{"compound": "cubic La4Ge3", "space_group": "I-43d", "system": "n-type conduction", "method": "HSE06 + spin-orbit coupling", "highest power factor over relaxation time (300 K) [×10¹⁰ W/(m K² s)]": 7.9, "highest power factor over relaxation time (600 K) [×10¹⁰ W/(m K² s)]": 26, "highest power factor over relaxation time (900 K) [×10¹⁰ W/(m K² s)]": 37}
{"compound": "hexagonal LuFe2", "space_group": "P63/mmc", "method": "r2SCAN", "mean Bader charge (Lu) [e]": 1.35, "mean Bader charge (Fe) [e]": -0.67}
{"compound": "monoclinic Sr2GaBiAs", "space_group": "P21/m", "method": "r²SCAN+rVV10", "states at the Fermi level per eV per atom of its element (As 4p)": 0.22}
{"compound": "δ′-SrSiO3", "system": "P_Si center, site 4e at 0.45 0.65 0.12", "method": "DD-RSH-CAM", "transition level above valence band (+1/-1) [eV]": 6.62, "transition level below conduction band (+1/-1) [eV]": 2.14}
{"compound": "stannite CuZn2GaSe4", "method": "r2SCAN", "energy above hull [meV/atom]": 4, "cohesive energy [eV/atom]": 3.18, "density [g/cm³]": 5.41}
{"compound": "tetragonal Ti4Pd4Zn", "space_group": "I4/mmm", "method": "PET-OMat-S (machine-learned potential)", "volume [Å³/atom]": 16}
{"compound": "AlAs", "system": "interstitial Br diffusion, -1 charge state", "method": "RPA+ on r²SCAN's orbitals", "remark": "not checked against measurements", "migration barrier (in all three dimensions) [eV]": 0.72}
{"compound": "hexagonal Ca2Sn3Bi3", "space_group": "P-62m", "method": "r²SCAN+rVV10", "electrons per atom (filled shells, Sn 5s)": 1.7, "band centre from the Fermi level (filled shells, Sn 5s) [eV]": -6.82, "electrons per atom (filled shells, Sn 5p)": 2.4, "electrons per atom (filled shells, Bi 6s)": 1.8, "band centre from the Fermi level (filled shells, Bi 6s) [eV]": -10.78, "electrons per atom (filled shells, Bi 6p)": 3.8}
{"compound": "rutile ZnF2", "space_group": "P42/mnm", "method": "AFQMC on cohesion (against r²SCAN)", "correction by AFQMC to the cohesive energy [eV per atom]": -0.02}
{"compound": "tetragonal La2YbSe4", "space_group": "I-42d", "method": "r²SCAN+rVV10", "nearest neighbours (Yb–Se) [Å]": 2.96, "nearest neighbours (La–Se) [Å]": 3.00}
{"compound": "cubic MgAgZn4", "space_group": "F-43m", "method": "r2SCAN", "states at the Fermi level per eV per atom of its element (Ag 4d)": 0.055, "states at the Fermi level per eV per atom of its element (Zn 3d)": 0.006}
{"compound": "Ca3NbAu4", "space_group": "P4/mmm", "method": "r2SCAN", "formation energy [eV/atom]": -0.5}
{"compound": "tetragonal CrPt5P", "space_group": "P4/mmm", "system": "spins alternating (100) planes", "method": "r2SCAN", "volume [Å³/atom]": 15}
{"compound": "orthorhombic Ni5Ge", "space_group": "Cmmm", "method": "r2SCAN", "states at the Fermi level per eV per atom of its element (Ni 3d)": 0.89, "states at the Fermi level per eV per atom of its element (Ge 4s)": 0.076, "states at the Fermi level per eV per atom of its element (Ge 4p)": 0.19}
{"compound": "orthorhombic V3CrNi8", "space_group": "Fmmm", "method": "PBEsol", "volume [Å³/atom]": 11}
{"compound": "tetragonal In4PAs2Sb", "space_group": "P-4m2", "method": "MACE-MPA-0 (machine-learned potential)", "bulk modulus [GPa]": 52}